formula, symmetry, method, formation energy [eV per atom], observed
NaOs2O5Cl2, "I4/mmm, no. 139", r2SCAN, -1.12, -
CsKCoO3, "P2_1/m, no. 11", r2SCANh, -1.46, -
La2Ni2O5, "Pbam, no. 55", r2SCAN+U, -2.57, -
NaTl2Bi, "Fm-3m, no. 225", r2SCAN, -0.19, -
MgIr3B2, "P6_222, no. 180", r2SCAN, -0.36, -
ZrCoGa, "Pnma, no. 62", PBE, -0.54, -
K2Pb2Te3, "R3, no. 146", r2SCAN, -0.81, -
wurtzite CdS, "P6_3mc, no. 186", PBEsol, -0.65, formation enthalpy = -161.92 kJ/mol (298 K)